First-principles data

We ran r²SCAN+rVV10 on the terbium sulfide Tb5S7 [C2/m] (remark: 4f moments left out) and found that its M_tot per f.u. is 0.00 Bohr magnetons.

When Ag2Cu2FeGa3Se8 [P-4m2] is calculated with r²SCAN, the total magnetic moment per formula unit is 0.00 μB.